First-principles data

Calculations on RbScF₂Br₂ [P4/mmm] with DFT (r2SCAN) yield a unit cell volume of 151.6 Å³ and a number of atoms in the cell of 6.
Calculations on GeSb₃ [R3̄m] with hybrid DFT (HSE06) yield a conventional cell volume (hexagonal axes, Z = 6) of 690.2 Å³.
With PET-OMat-S (machine-learned potential), we obtain for ordered In₀.₆Al₀.₄P [R3m] a volume of the conventional unit cell (hexagonal axes) of 722.1 Å³ and a number of atoms in the cell of 30.
Calculations on ZnN₆ [C2] with DFT (r2SCAN) yield a volume of the unit cell (Z = 4) of 394.5 Å³.
Calculations on CaCu2Sb2 [I4/mmm] with DFT (r2SCAN) yield a cell volume V (10 atoms) of 219.9 Å³.
Calculations on InGa₅As₃Sb₃ [Cm] with PET-OMat-S (machine-learned potential) yield a cell volume of 668.6 Å³, a number of atoms in the cell of 24 and a volume per atom of 27.86 Å³.
Calculations on CaY₂Te₂Se₂ [P2/m] with PET-OMat-S+D3(BJ) (machine-learned potential) yield a unit cell volume (7 atoms) of 213.5 Å³.
With hybrid DFT (HSE06), we obtain for LaAc3Al4O12 [Im-3m] a volume of the unit cell of 450.0 Å³ and a number of atoms in the cell of 40.
Calculations on SrMg₆In₂ [P4/mmm] with SCAN yield a unit cell volume of 229.4 Å³ and a number of atoms in the cell of 9.
With r2SCAN+rVV10, we obtain for CsZr₃InSb₄ [P6/mmm] a volume of the unit cell (Z = 1) of 264.3 Å³ and a volume per atom of 29.37 Å³.
With MACE-MPA-0 (machine-learned potential), we obtain for Cs₂LiInI₆ [P4/mmm] a unit-cell volume of 456.8 Å³ and a number of formula units Z of 1.
Calculations on MgSiO₂(CO₃) [P1] with r2SCAN+rVV10 yield a unit cell volume of 873.6 Å³ and a number of atoms in the cell of 80.
Calculations on SeOF₂ [P1] with rVV10 yield a unit-cell volume (4 atoms) of 67.07 Å³ and a volume per atom of 16.77 Å³.
With r2SCAN+rVV10, we obtain for Sr₂(CN₂)F₂ [Cmce] a volume of the unit cell (Z = 4) of 411.9 Å³.
With HISS+SOC, we obtain for Pt2ZnPb2 [P-3m1] a volume of the unit cell (Z = 1) of 107.5 Å³ and a volume per atom of 21.50 Å³.
With revPBE, we obtain for ScGaN2O8 [P-4] a cell volume of 159.5 Å³ and a number of formula units Z of 1.